Calculated properties

Ag1 Al2 Br8 K1 [P-3, No. 147] by r²SCAN+rVV10 -> energy above the ground-state hull 6 meV atom⁻¹, atomisation energy per atom 3.22 eV/atom, density ρ 3.79 g/cm^3
C13H13N3O2S [P-1, No. 2] by r²SCAN+rVV10 -> energy above the ground-state hull 228 meV atom⁻¹, atomisation energy per atom 4.93 eV/atom, density ρ 1.49 g/cm^3